Within PBEsol, Ca2Cu2Cr2TeS5 (space group Pm) is found to have a unit cell volume of 221.9 Å³ and a number of formula units Z of 1.

La2VAlO6 (space group P4/mmm) was studied in MACE-MPA-0 (machine-learned potential), where its conventional cell volume (Z = 1) equals 117.3 Å³ and its volume per atom equals 11.73 Å³.

In$_4$NiSr (space group Cmcm) was studied in PBEsol, where its unit-cell volume equals 547.6 Å³ and its number of atoms in the cell equals 24.

Within PBEsol, calcium oxide (space group P6$_3$mc) is found to have a cell volume V of 138.5 Å³ and a number of formula units Z of 4.

Within PBEsol, Ti4CuAu3 (space group P4mm) is found to have a volume of the unit cell (Z = 1) of 126.4 Å³ and a volume per atom of 15.80 Å³.

Within r²SCAN+U+rVV10, RuMnLiCl$_6$ (space group C2) is found to have a volume of the conventional unit cell (18 atoms) of 385.2 Å³.

CuKSe (space group P4/nmm) was studied in PBEsol, where its cell volume (6 atoms) equals 132.9 Å³.

lithium fluoride was studied in PBEsol, where its cell volume V equals 64.13 Å³ and its number of formula units Z equals 4.

Within PET-OMat-S (machine-learned potential), Zr2NbN3 (space group P-3m1) is found to have a unit cell volume (6 atoms) of 70.47 Å³.

Sc11TiO16 (space group I4/mmm) was studied in r2SCAN, where its conventional cell volume equals 635.6 Å³, its number of atoms in the cell equals 56 and its volume per atom equals 11.35 Å³.

Zn$_2$BeMgTe$_4$ (space group R3m) was studied in r²SCAN+D4, where its conventional cell volume (hexagonal axes, 24 atoms) equals 671.4 Å³ and its volume per atom equals 27.97 Å³.

Within r2SCAN, strontium nitride hydride (space group Fd$\bar{3}$m) is found to have a unit cell volume (Z = 16) of 1264 Å³ and a volume per atom of 19.75 Å³.

Within PET-OMat-S (machine-learned potential), Ag$_3$Ni$_3$Sc$_5$Mg (space group Imm2) is found to have a unit cell volume (24 atoms) of 428.9 Å³ and a volume per atom of 17.87 Å³.

Within r²SCAN+U, α-cobalt metavanadate is found to have a cell volume V (Z = 2) of 201.1 Å³ and a volume per atom of 11.17 Å³.

Within r2SCAN, AgPdMg$_2$ (space group P4/mmm) is found to have a volume of the conventional unit cell (Z = 1) of 67.36 Å³.

TaScSr$_2$O$_6$ (space group Amm2) was studied in PBEsol, where its unit cell volume equals 264.3 Å³, its number of atoms in the cell equals 20 and its volume per atom equals 13.22 Å³.

Zr$_6$C$_5$N (space group P$\bar{3}$1m) was studied in PBEsol, where its unit cell volume (Z = 1) equals 150.7 Å³.

TaHfO$_4$ (space group P4/nmm) was studied in SevenNet-0 (machine-learned potential), where its unit cell volume (Z = 2) equals 128.1 Å³.

Within HSE06, ZnSc$_2$Mg$_2$ (space group I4/mmm) is found to have a unit-cell volume (Z = 2) of 214.5 Å³.

Ag$_4$Tl$_5$LiS$_{10}$ (space group Pc) was studied in r²SCAN+rVV10, where its conventional cell volume equals 1994 Å³ and its number of atoms in the cell equals 80.

Within r2SCAN, PbPuO5 (space group C2/c) is found to have a volume of the conventional unit cell (28 atoms) of 487.2 Å³ and a volume per atom of 17.40 Å³.

Within PBE, wurtzite magnesium telluride (space group P6$_3$mc) is found to have a unit cell volume of 137.7 Å³ and a number of formula units Z of 2.

Ba$_2$GeTe$_2$Se$_2$ (space group P2$_1$/m) was studied in r²SCAN+rVV10, where its conventional cell volume (Z = 2) equals 472.6 Å³.

Within r²SCAN+rVV10, AgPdIn2Te4 (space group I-42m) is found to have a cell volume V of 513.6 Å³ and a number of formula units Z of 2.